Simulation summary

At the r2SCAN+U level, triclinic Li$_5$Fe$_7$O$_3$F$_{13}$ [P1] (remark: the magnetic order is undecided) shows a total magnetic moment per atom of 0.4 μB per atom.
At the r2SCAN level, Sr2NH [P-3m1] (on the lattice of Ba2NH) shows a calculated bandgap energy of 2.0 eV.
According to r2SCAN+U, Al3CrO6 [Pc] (at 600 K) has a frequency below which phonons contribute 50% of κ$_L$ of 125 1/cm and a frequency below which phonons contribute 90% of κ$_L$ of 302 1/cm.
At the r2SCAN+rVV10 level, orthorhombic TaWS$_4$ (tantalum tungsten sulfide) [Cmm2] shows an enthalpy of formation of -1.0 eV per atom.
According to r2SCAN, the (10$\bar{1}$1) face of rhombohedral CuTi$_2$S$_4$ (2 S termination above Ti) has a WF of 4.3 eV.
According to r2SCAN, orthorhombic Sc$_3$Ni$_4$Ge$_2$Si$_2$ [Immm] (remark: metallic, and in good metals electrons carry most of the heat) has a bulk/shear modulus ratio of 1.51, a longitudinal speed of sound of 6.76 km/s, a speed of sound (transverse waves) of 4.01 km/s, an average speed of sound of 4.44 km/s, a Debye temperature θ$_D$ of 543 K and a minimum lattice thermal conductivity κ$_{min}$ of 1.4 W/mK.
At the PBEsol level, orthorhombic Mg-Zr compound MgZr$_3$ [Pmmn] shows a lowest zone-centre optic mode frequency (negative when imaginary) of 67.15 1/cm, an electron-phonon coupling constant λ of 0.431 and an electron mean free path λ (300 K) of 2.663 nm.
At the r2SCAN+rVV10 level, the hexagonal PtSb (10$\bar{1}$0)/cubic LiI (100) interface shows a shortest nearest-neighbour distance across the interface of 3.19 Å and an interfacial dipole energy of 0.12 eV.